formula	symmetry	theory	result
BaAg3S3	P63/m, no. 176	r2SCAN+rVV10	plasma frequency ωp 2.07 eV; root-mean-square Fermi velocity 3.20 ×10⁵ m/s; figure of merit ρ0λ 39.0 ×10⁻¹⁶ Ω m²; minimum unscreened plasma frequency 1.03 eV; maximum plasma energy ħω_p 3.28 eV; product of resistivity and electron mean free path along the most favourable axis 16.5 ×10⁻¹⁶ Ω m²
YNp5P6	C2/m	r²SCAN	plasma frequency ωp 2.22 eV; root-mean-square Fermi velocity 4.42 ×10⁵ m/s; figure of merit ρ0λ 47.2 ×10⁻¹⁶ Ω m²; minimum unscreened plasma frequency 2.11 eV; maximum plasma energy ħω_p 2.37 eV; product of resistivity and electron mean free path along the most favourable axis 40.3 ×10⁻¹⁶ Ω m²
Ag3RuBr7	Cm, no. 8	r2SCAN+rVV10	plasma frequency ωp 0.26 eV; root-mean-square Fermi velocity 1.06 ×10⁵ m/s; figure of merit ρ0λ 871 ×10⁻¹⁶ Ω m²; minimum unscreened plasma frequency 0.16 eV; maximum plasma energy ħω_p 0.31 eV; product of resistivity and electron mean free path along the most favourable axis 677 ×10⁻¹⁶ Ω m²
AlTa7N8	Fm-3m, no. 225	r²SCAN	plasma frequency ωp 6.00 eV; root-mean-square Fermi velocity 5.75 ×10⁵ m/s; figure of merit ρ0λ 8.51 ×10⁻¹⁶ Ω m²
TiTa4S8	P63/mmc	r²SCAN	plasma frequency ωp 1.36 eV; root-mean-square Fermi velocity 1.94 ×10⁵ m/s; figure of merit ρ0λ 58.6 ×10⁻¹⁶ Ω m²; minimum unscreened plasma frequency 1.13 eV; maximum plasma energy ħω_p 1.46 eV; product of resistivity and electron mean free path along the most favourable axis 48.6 ×10⁻¹⁶ Ω m²
CaNiZn	Imma, no. 74	r²SCAN	plasma frequency ωp 4.50 eV; root-mean-square Fermi velocity 4.77 ×10⁵ m/s; figure of merit ρ0λ 12.5 ×10⁻¹⁶ Ω m²; minimum unscreened plasma frequency 3.86 eV; maximum plasma energy ħω_p 4.82 eV; product of resistivity and electron mean free path along the most favourable axis 10.9 ×10⁻¹⁶ Ω m²
Ta2Ru5ZnB2	P4/mbm, no. 127	r²SCAN	plasma frequency ωp 3.53 eV; root-mean-square Fermi velocity 3.74 ×10⁵ m/s; figure of merit ρ0λ 15.8 ×10⁻¹⁶ Ω m²; minimum unscreened plasma frequency 2.27 eV; maximum plasma energy ħω_p 5.21 eV; product of resistivity and electron mean free path along the most favourable axis 7.63 ×10⁻¹⁶ Ω m²
CaZnAl	R-3m, no. 166	r²SCAN	plasma frequency ωp 3.74 eV; root-mean-square Fermi velocity 5.25 ×10⁵ m/s; figure of merit ρ0λ 19.3 ×10⁻¹⁶ Ω m²; minimum unscreened plasma frequency 3.34 eV; maximum plasma energy ħω_p 3.93 eV; product of resistivity and electron mean free path along the most favourable axis 17.6 ×10⁻¹⁶ Ω m²
Co5Zn2AlB2	P4/mbm	r²SCAN	plasma frequency ωp 3.64 eV; root-mean-square Fermi velocity 3.58 ×10⁵ m/s; figure of merit ρ0λ 14.2 ×10⁻¹⁶ Ω m²; minimum unscreened plasma frequency 2.72 eV; maximum plasma energy ħω_p 5.00 eV; product of resistivity and electron mean free path along the most favourable axis 7.64 ×10⁻¹⁶ Ω m²
Ba2Pt2In3	C2/m, no. 12	r²SCAN	plasma frequency ωp 3.54 eV; root-mean-square Fermi velocity 4.88 ×10⁵ m/s; figure of merit ρ0λ 21.2 ×10⁻¹⁶ Ω m²; minimum unscreened plasma frequency 2.60 eV; maximum plasma energy ħω_p 4.42 eV; product of resistivity and electron mean free path along the most favourable axis 14.9 ×10⁻¹⁶ Ω m²
La2YAg2	P4/mbm, no. 127	r²SCAN	plasma frequency ωp 2.47 eV; root-mean-square Fermi velocity 2.41 ×10⁵ m/s; figure of merit ρ0λ 21.1 ×10⁻¹⁶ Ω m²; minimum unscreened plasma frequency 2.45 eV; maximum plasma energy ħω_p 2.52 eV; product of resistivity and electron mean free path along the most favourable axis 19.4 ×10⁻¹⁶ Ω m²
WCo2Ir	Ama2	r²SCAN	plasma frequency ωp 2.16 eV; root-mean-square Fermi velocity 1.92 ×10⁵ m/s; figure of merit ρ0λ 24.8 ×10⁻¹⁶ Ω m²; minimum unscreened plasma frequency 1.98 eV; maximum plasma energy ħω_p 2.40 eV; product of resistivity and electron mean free path along the most favourable axis 20.7 ×10⁻¹⁶ Ω m²
SrAg3Au9	C2/m, no. 12	r²SCAN	plasma frequency ωp 5.13 eV; root-mean-square Fermi velocity 9.29 ×10⁵ m/s; figure of merit ρ0λ 18.1 ×10⁻¹⁶ Ω m²; minimum unscreened plasma frequency 4.81 eV; maximum plasma energy ħω_p 5.30 eV; product of resistivity and electron mean free path along the most favourable axis 17.0 ×10⁻¹⁶ Ω m²
MgFe3Al9	C2/m, no. 12	r²SCAN	plasma frequency ωp 3.25 eV; root-mean-square Fermi velocity 3.94 ×10⁵ m/s; figure of merit ρ0λ 22.0 ×10⁻¹⁶ Ω m²; minimum unscreened plasma frequency 3.06 eV; maximum plasma energy ħω_p 3.42 eV; product of resistivity and electron mean free path along the most favourable axis 20.0 ×10⁻¹⁶ Ω m²
Y6C2Te3Se	C2/m	r²SCAN	plasma frequency ωp 2.52 eV; root-mean-square Fermi velocity 3.71 ×10⁵ m/s; figure of merit ρ0λ 31.7 ×10⁻¹⁶ Ω m²; minimum unscreened plasma frequency 1.74 eV; maximum plasma energy ħω_p 3.29 eV; product of resistivity and electron mean free path along the most favourable axis 18.9 ×10⁻¹⁶ Ω m²
Ti3Pt2Zn	Pmma, no. 51	r²SCAN	plasma frequency ωp 2.74 eV; root-mean-square Fermi velocity 3.26 ×10⁵ m/s; figure of merit ρ0λ 23.6 ×10⁻¹⁶ Ω m²; minimum unscreened plasma frequency 2.12 eV; maximum plasma energy ħω_p 3.52 eV; product of resistivity and electron mean free path along the most favourable axis 15.0 ×10⁻¹⁶ Ω m²
Sc14HfNb	Amm2, no. 38	r²SCAN	plasma frequency ωp 1.81 eV; root-mean-square Fermi velocity 1.70 ×10⁵ m/s; figure of merit ρ0λ 28.1 ×10⁻¹⁶ Ω m²; minimum unscreened plasma frequency 1.43 eV; maximum plasma energy ħω_p 2.16 eV; product of resistivity and electron mean free path along the most favourable axis 21.3 ×10⁻¹⁶ Ω m²
Sc4PdGa3	Pmm2, no. 25	r²SCAN	plasma frequency ωp 2.96 eV; root-mean-square Fermi velocity 3.34 ×10⁵ m/s; figure of merit ρ0λ 20.7 ×10⁻¹⁶ Ω m²; minimum unscreened plasma frequency 1.70 eV; maximum plasma energy ħω_p 4.26 eV; product of resistivity and electron mean free path along the most favourable axis 10.9 ×10⁻¹⁶ Ω m²
TaNb2Se4	C2/m, no. 12	r²SCAN	plasma frequency ωp 2.19 eV; root-mean-square Fermi velocity 3.50 ×10⁵ m/s; figure of merit ρ0λ 37.0 ×10⁻¹⁶ Ω m²; minimum unscreened plasma frequency 1.39 eV; maximum plasma energy ħω_p 2.80 eV; product of resistivity and electron mean free path along the most favourable axis 23.0 ×10⁻¹⁶ Ω m²
MoCoAs	Pnma, no. 62	r²SCAN	plasma frequency ωp 1.88 eV; root-mean-square Fermi velocity 2.67 ×10⁵ m/s; figure of merit ρ0λ 38.9 ×10⁻¹⁶ Ω m²; minimum unscreened plasma frequency 1.85 eV; maximum plasma energy ħω_p 1.92 eV; product of resistivity and electron mean free path along the most favourable axis 36.6 ×10⁻¹⁶ Ω m²
Y5Ni2Sb	I4/mcm, no. 140	r²SCAN	plasma frequency ωp 1.94 eV; root-mean-square Fermi velocity 2.11 ×10⁵ m/s; figure of merit ρ0λ 30.3 ×10⁻¹⁶ Ω m²; minimum unscreened plasma frequency 1.90 eV; maximum plasma energy ħω_p 2.02 eV; product of resistivity and electron mean free path along the most favourable axis 30.3 ×10⁻¹⁶ Ω m²
Hf2TaSe6	C2/m, no. 12	r2SCAN+rVV10	plasma frequency ωp 2.69 eV; root-mean-square Fermi velocity 4.75 ×10⁵ m/s; figure of merit ρ0λ 34.1 ×10⁻¹⁶ Ω m²; minimum unscreened plasma frequency 0.96 eV; maximum plasma energy ħω_p 3.58 eV; product of resistivity and electron mean free path along the most favourable axis 20.8 ×10⁻¹⁶ Ω m²
Ta2PtS6	C2/m, no. 12	r2SCAN+rVV10	plasma frequency ωp 1.78 eV; root-mean-square Fermi velocity 4.32 ×10⁵ m/s; figure of merit ρ0λ 72.3 ×10⁻¹⁶ Ω m²; minimum unscreened plasma frequency 0.20 eV; maximum plasma energy ħω_p 2.94 eV; product of resistivity and electron mean free path along the most favourable axis 27.3 ×10⁻¹⁶ Ω m²
Ti3NbS6	R-3	r²SCAN	plasma frequency ωp 1.76 eV; root-mean-square Fermi velocity 2.15 ×10⁵ m/s; figure of merit ρ0λ 37.4 ×10⁻¹⁶ Ω m²; minimum unscreened plasma frequency 1.02 eV; maximum plasma energy ħω_p 2.03 eV; product of resistivity and electron mean free path along the most favourable axis 29.2 ×10⁻¹⁶ Ω m²